DFT results

Calculations on RhW (P-6m2, No. 187) with DFT (PBEsol) yield a unit-cell volume (2 atoms) of 29.07 Å³.

Calculations on ZrTaNi2Ge4 (P4mm) with DFT (r2SCAN) yield a unit cell volume of 123.3 Å³, a number of atoms in the cell of 8 and a volume per atom of 15.41 Å³.